| Crystal | Space group | Theory | Remark | Result |
|---|---|---|---|---|
| GeO2 | P21/c | LDA | - | unit cell volume 1164 Å³; number of formula units Z 24 |
| Cr3Rh7 | C2/m | r²SCAN | not the ground state | cell volume (Z = 2) 272.2 Å³ |
| Al5Co4Pt | P4/mmm | SG4 | - | volume of the conventional unit cell 118.8 Å³; number of formula units Z 1 |
| F8Ga3 | C2/c | PBE0 | - | unit cell volume (Z = 8) 1109 Å³ |
| CuLi2PS4 | I-42m | PBEsol | - | unit-cell volume 290.8 Å³; number of formula units Z 2 |
| HfSe4V | C2/m | PBE+D3(BJ) | - | unit-cell volume 260.1 Å³; number of formula units Z 2; volume per atom 21.68 Å³ |
| Fe3MgO10P2 | P21/c | r²SCAN+U | - | unit cell volume (32 atoms) 355.5 Å³ |
| Sc3Ru3AsP2 | P-62m | r²SCAN | - | cell volume 138.2 Å³; number of formula units Z 1; volume per atom 15.36 Å³ |
| V3W5 | Im-3m | optB88-vdW | - | cell volume (Z = 2) 239.5 Å³; volume per atom 14.97 Å³ |
| Mg4SSe2Te | Cm | BLYP | - | cell volume V 455.0 Å³; number of formula units Z 2; volume per atom 28.44 Å³ |
| AlBi2Ga | P-4m2 | PBEsol | - | cell volume 127.3 Å³; number of formula units Z 1 |
| F5K3Zn | P4/mmm | r²SCAN | - | unit cell volume (9 atoms) 146.9 Å³ |
| LaIrRh | Imma | r²SCAN | - | unit-cell volume 226.3 Å³; number of formula units Z 4 |
| Bi4CuIn2Ni | P3m1 | r²SCAN | - | conventional cell volume 205.4 Å³; number of formula units Z 1 |
| Cs2Pb3 | C2/c | r²SCAN | - | volume of the unit cell (20 atoms) 924.2 Å³; volume per atom 46.21 Å³ |
| perovskite BiInO3 | Pna21 | PBEsol | - | unit-cell volume 279.7 Å³; number of formula units Z 4; volume per atom 13.98 Å³ |
| F3I | Cmcm | r²SCAN+rVV10 | - | unit-cell volume (Z = 4) 269.1 Å³ |
| CdNd2Sb4 | P-4m2 | r²SCAN+rVV10 | - | unit cell volume 203.2 Å³; number of formula units Z 1 |
| Al11Ti3W2 | P4mm | PET-OMat-S (machine-learned potential) | - | unit cell volume (16 atoms) 248.9 Å³; volume per atom 15.55 Å³ |
| In2S2Te | I41md | r²SCAN | - | unit cell volume 644.4 Å³; number of formula units Z 4 |
| Cs2KBiF6 | Fm-3m | r²SCAN | - | cell volume 882.0 Å³; number of formula units Z 4 |
| Ga2Lu9Zn | Cmmm | SevenNet-0 (machine-learned potential) | doubtful: it relaxed to a cell whose proportions differ from the given one's by over 8% | unit cell volume (24 atoms) 615.9 Å³ |
| CoHf2Mn | P4/mmm | PET-MAD-S 1.6 (machine-learned potential) | - | cell volume (4 atoms) 61.54 Å³; volume per atom 15.39 Å³ |
| Cd5HgS6 | P3m1 | r²SCAN+SOC | - | unit cell volume 305.3 Å³; number of atoms in the cell 12; volume per atom 25.44 Å³ |
| TiSi3C4 | P3m1 | PET-OMAD-S (machine-learned potential) | - | cell volume V 87.91 Å³; number of atoms in the cell 8 |
| AuO12Sc6 | R-3 | r²SCAN | - | unit cell volume (hexagonal axes) 644.7 Å³; number of formula units Z 3 |
| MnCo7 | P4/mmm | PBEsol | - | conventional cell volume (16 atoms) 166.6 Å³ |
| Ti3Co2Ga3 | P-62m | r²SCAN | - | cell volume (Z = 1) 113.2 Å³ |
| AgCu2PSe4 | I-42m | r²SCAN | - | volume of the unit cell 348.0 Å³; number of formula units Z 2; volume per atom 21.75 Å³ |
| LaIn3 | Pm-3m | PBEsol | - | unit-cell volume (4 atoms) 104.4 Å³ |
| OSi3Y | P-3m1 | r²SCAN | - | unit cell volume (10 atoms) 183.9 Å³ |
| Fe8Ga7NiO48Te8 | C2 | HSE06 | - | volume of the conventional unit cell (144 atoms) 1511 Å³ |